1. ordered MgTe0.2Se0.8 [I-4m2], temperature: 300 K: r2SCAN+rVV10 lattice thermal conductivity within one 100 nm grain (a) 7.6 W/(m K), lattice thermal conductivity within one 100 nm grain (b) 7.6 W/(m K), lattice thermal conductivity within one 100 nm grain (c) 3.3 W/(m K)
2. MnPtAu2 [I4/mmm]: DFT-r2SCAN largest spin moment within a sphere 4.20 μB
3. BaFeSbO6 [P312], ISPIN = 1: DFT-r2SCAN volume 15 Å³ per atom
4. CsCa2BiO5 [Immm]: DFT-PBEsol volume 16 Å³ per atom
5. Ni6IrPd [P4/mmm]: DFT-r2SCAN (remark: metallic, and in good metals electrons carry most of the heat) bulk over shear modulus 2.20, longitudinal sound speed 5.55 km/s, transverse sound speed 2.96 km/s, mean sound speed 3.30 km/s, Debye temperature 433 K, minimum lattice thermal conductivity 1.2 W/(m K)
6. double perovskite Sr2MgMoO6 [I4/m], Pr incorporated on the Sr sublattice, defect formation energy minimized over growth conditions: r2SCAN with HSE06 band edges (remark: further charges may be stable; Its formation energy is below zero at every Fermi level, so either the crystal takes up this defect in bulk, or a competing phase that would limit it isn't listed) formation energy with Fermi level in mid gap -1.35 eV
7. Bi3InS6 [R3m]: DFT (LDA) theoretical smallest direct gap 0.480 eV
8. C10H10N2NaO4ReS2 [P-1]: r2SCAN+rVV10 distance to the next valence band 0.00 eV
9. YMnCoB2 [I-4m2]: DFT-r2SCAN quadrupole coupling size (B) 1.06 MHz, highest NQR line (B) 0.545 MHz
10. D023-ZrGa3 [I4/mmm]: DFT-r2SCAN permittivity at 633 nm (ε1) 12, permittivity at 633 nm (ε2) 37
11. triclinic HfZrO4(110) [baddeleyite (110)]/ZnF2(101) junction: r2SCAN+rVV10 work of separation 1.51 J/m², shortest distance across 1.87 Å, interface dipole -1.36 eV
12. LiY6Al5 [Cmmm]: DFT-r2SCAN field gradient Vzz (Li) 0.02 ×10²¹ V/m²
13. Ho4B6O15 [C2/c]: DFT-r2SCAN volume 9 Å³ per atom
14. K3DyY2S6 [C2/m]: r2SCAN+rVV10 shifted to the HSE06 gap refractive index at long wavelengths 2.15, electronic permittivity 4.61, refractive index at 589 nm 2.24, birefringence at long wavelengths 0.096, birefringence at 589 nm 0.121, Abbe number 16
15. GaB3As3Bi [P3m1]: DFT-PBEsol lowest optical phonon at the zone centre (negative if imaginary) 55.10 cm⁻¹
16. V2FeRh3 [Cmmm]: DFT-r2SCAN magnetic moment 0.1 μB per atom
17. YCoSb2 [P4/nmm]: DFT-r2SCAN electrons per atom (filled shells, Y 4d) 2.2, band centre from the Fermi level (filled shells, Y 4d) -2.81 eV, electrons per atom (filled shells, Co 3d) 8.0, band centre from the Fermi level (filled shells, Co 3d) -2.00 eV, electrons per atom (filled shells, Sb 5s) 1.6, band centre from the Fermi level (filled shells, Sb 5s) -9.83 eV
18. LiRuIn2 [Fm-3m]: DFT-r2SCAN electrons per atom (filled shells, Ru 4d) 7.7, band centre from the Fermi level (filled shells, Ru 4d) -1.71 eV, electrons per atom (filled shells, In 5s) 1.1, band centre from the Fermi level (filled shells, In 5s) -6.27 eV, electrons per atom (filled shells, In 5p) 2.1, band centre from the Fermi level (filled shells, In 5p) -3.38 eV
19. WO3 [P21/c], S on O's site, site 4e at 0.25 0.18 0.49, in the growth that favours it most: r2SCAN with HSE06 band edges (remark: further charges may be stable) formation energy with Fermi level at valence band top (charge +4) -6.84 eV, formation energy with Fermi level at valence band top (charge +3) -4.34 eV, formation energy with Fermi level at valence band top (charge +2) -2.55 eV, formation energy with Fermi level at valence band top (charge +1) -0.23 eV, formation energy with Fermi level at valence band top (charge 0) 1.71 eV
20. NaCaY2Mn2Zr2O12 [Cc]: a test of r2SCAN's magnetic order (no splitting calculated) (remark: not an altermagnet) mean altermagnetic splitting in HSE06 0.000 eV
21. AuPO2 [Pm]: r2SCAN+D3(BJ) theoretical band gap 0.3 eV
22. NaSr2CrF8 [P2_1/c]: r2SCAN+U density 4.03 g/cm³, energy above competing phases -6 meV/atom
23. Ge2Te3 [P-31m], spin-orbit: if heavy: Eliashberg theory (on r2SCAN's linear response, with PBEsol's spin-orbit correction) superconducting temperature by isotropic Eliashberg theory in r2SCAN, with any correction for spin-orbit coupling 1.5 K, superconducting temperature by anisotropic Eliashberg theory in r2SCAN, with any correction for spin-orbit coupling 1.7 K, electron-phonon coupling λ 0.61, logarithmic mean energy of the phonons that couple 8.5 meV, Sommerfeld coefficient γ in r2SCAN, with any correction for spin-orbit coupling 9.86 mJ/(mol K²), London penetration depth without defects in r2SCAN, with any correction for spin-orbit coupling 107 nm
24. triplite Mn2(PO4)F: DFT-HSE06 sizes of the largest moments within atomic spheres (Mn) 4.26 μB
25. Ba2HfNbTe6 [P2/m]: DFT-r2SCAN density 6.16 g/cm³, energy above competing phases 108 meV/atom, cohesive energy 4.25 eV/atom, states at Fermi level 0.44 per eV per atom
26. Ta2NbSi6 [C222]: DFT-r2SCAN shear modulus 156 GPa, Young's modulus 368 GPa, Poisson ratio 0.18, density 7.96 g/cm³, hydrostatic bulk modulus 191 GPa, universal anisotropy index 0.05
27. La2Pd2GeSb [P-6m2]: DFT-r2SCAN interband ε2 (0.5 eV) 24, interband ε2 (0.75 eV) 17, interband ε2 (1 eV) 28, interband ε2 (1.25 eV) 22, interband ε2 (1.5 eV) 25, interband ε2 (2 eV) 9.2
28. alpha-BiNbO4: PBE+D3 formation energy -2.1 eV per atom
29. MnTa2S6 [P-1]: r2SCAN+rVV10 mean Bader basin volume (Mn) 10.7 Å³, mean Bader basin volume (Ta) 11.9 Å³, mean Bader basin volume (S) 26.0 Å³
30. Im-3m Na(110) on R-3m GeSb2Te4(0001): r2SCAN+rVV10 shortest distance across 3.04 Å, interface dipole -1.18 eV
31. Sc2IrGa6 [Cmmm]: DFT-r2SCAN mean Bader basin volume (Sc) 11.8 Å³, mean Bader basin volume (Ir) 22.2 Å³, mean Bader basin volume (Ga) 17.9 Å³
32. Bi7IrSb24S48 [P1]: r2SCAN+D4 bulk modulus 27 GPa